Computed values

potassium beryllium fluoroborate (KBe2(BO3)F2) (R-3c), p-type carriers / HSE06 with spin–orbit coupling / Seebeck coefficient at 300 K (doping 1e+18 per cm³): 716 μV/K / Seebeck coefficient at 300 K (doping 1e+19 per cm³): 518 μV/K / Seebeck coefficient at 300 K (doping 1e+20 per cm³): 321 μV/K / Seebeck coefficient at 300 K (doping 1e+21 per cm³): 131 μV/K
Cd5OS4 (I-4m2), substitutional N on the O site, at the chemical potential limit most favorable to the defect / r2SCAN with HSE06 band edges / formation energy with Fermi level at valence band top (charge +1): 3.56 eV / formation energy with Fermi level at valence band top (charge 0): 2.69 eV / formation energy with Fermi level at valence band top (charge -1): 4.27 eV